Computed values

(ScₓLu₁₋ₓ)₂O₃ (x = 0.75) [Ia3̄], random solid solution by r²SCAN → formation energy per atom -3.85 eV atom⁻¹
orthorhombic InB₃O₆ [Ibam] by r²SCAN → formation energy per atom -2.32 eV atom⁻¹
orthorhombic Ag₄CaP₂ [Cmmm] by MS-PBEl (remark: doubtful: it includes the strain energy of another functional's geometry) → formation energy per atom -0.29 eV atom⁻¹
monoclinic RhFeS₄ [P2₁/c] by r²SCAN → formation energy per atom -0.50 eV atom⁻¹
tetragonal Li₄Au [I4/m] by SevenNet-l3i5 (machine-learned potential) → formation energy per atom -0.33 eV atom⁻¹
orthorhombic FeMoTi₂ [Pmma] by r²SCAN → formation energy per atom -0.09 eV atom⁻¹
monoclinic Ga₂AlMn₆B₆ [C2/m] by r²SCAN (remark: doubtful: it includes the strain energy of another functional's geometry) → formation energy per atom -0.22 eV atom⁻¹
tetragonal Nb₂HfSi₂ [P4/mbm] by r²SCAN → formation energy per atom -0.81 eV atom⁻¹
orthorhombic Pt₂Ni₅Nb [Pbam] by r²SCAN → formation energy per atom -0.25 eV atom⁻¹
triclinic ordered Ba₀.₅Sr₀.₅HBr₂ [P1], P1-ordered, unlike-pair fraction 50% by LDA (remark: doubtful: it includes the strain energy of another functional's geometry) → formation energy per atom -1.99 eV atom⁻¹
cubic Li₆PO₅I [F4̄3m] by PBEsol → formation energy per atom -2.18 eV atom⁻¹
orthorhombic AlBa₂Si [Amm2] by r²SCAN → formation energy per atom -0.39 eV atom⁻¹
tetragonal MnMg₃N₂O [P4/mmm] by HSE06 (remark: doubtful) → formation energy per atom -1.10 eV atom⁻¹
orthorhombic IrHf₃C [Cmcm] by r²SCAN → formation energy per atom -0.89 eV atom⁻¹
CrRh3Zn2 [P4/mmm] by r²SCAN → formation energy per atom -0.36 eV atom⁻¹
tetragonal CuPt₃Ba₂Si₄ [P4̄m2] by r²SCAN → formation energy per atom -0.72 eV atom⁻¹
orthorhombic SnGe₁₁ [C222] by PBEsol → formation energy per atom 0.02 eV atom⁻¹
tetragonal ZnPt₆Ni₂ [P4₂/mnm] by r²SCAN → formation energy per atom -0.21 eV atom⁻¹
VCoCuAl [F-43m] by r²SCAN → formation energy per atom -0.22 eV atom⁻¹
CoAl2 [Fddd] by r²SCAN → formation energy per atom -0.34 eV atom⁻¹
Fe3Co3Pt2 [Pmm2], 1 + 1 superlattice by PET-OMat-S (machine-learned potential) → formation energy per atom -0.09 eV atom⁻¹
hexagonal CoFe₃Sc₂ [P6₃/mmc] by r²SCAN → formation energy per atom -0.23 eV atom⁻¹
monoclinic Nb₄Ta₂Si₃C₃ [C2/c] by r²SCAN → formation energy per atom -0.60 eV atom⁻¹
tetragonal TiZrSi [I4/mmm] by rev-vdW-DF2 → formation energy per atom -0.78 eV atom⁻¹
tetragonal NiReMn₂Y₂Si₄ [I4̄] by SevenNet-l3i5 (machine-learned potential) → formation energy per atom -0.66 eV atom⁻¹
hexagonal Ni₂Co₃Ge₃B [P6₃/mcm], non-spin-polarized by r²SCAN → formation energy per atom -0.04 eV atom⁻¹
CuPt-type In₀.₅Ga₀.₅P by r²SCAN → formation energy per atom -0.41 eV atom⁻¹
Pt6CuAgZn [Fmm2] by r²SCAN+SOC (remark: doubtful: it includes the strain energy of another functional's geometry) → formation energy per atom -0.14 eV atom⁻¹
monoclinic Pt₇Ti₃ [C2/m] by r²SCAN → formation energy per atom -0.94 eV atom⁻¹
KNbSe2 [P63/mmc] by r²SCAN → formation energy per atom -1.18 eV atom⁻¹
orthorhombic PbSn₃Ru₂ [Fmm2] by r²SCAN+rVV10 → formation energy per atom -0.04 eV atom⁻¹
Fe8Co2GaSn [I4/mmm] by TM (remark: doubtful: it includes the strain energy of another functional's geometry) → formation energy per atom -0.01 eV atom⁻¹